First-principles data

La4ZnIn2 [#166] | r2SCAN | energy above hull (E_hull) 97 meV atom⁻¹ | E_coh per atom 3.55 eV per atom | DOS(EF) 0.73 per eV per atom | bare electronic specific heat coefficient γ 12.11 mJ/(mol K²) | calculated density 6.09 g/cm^3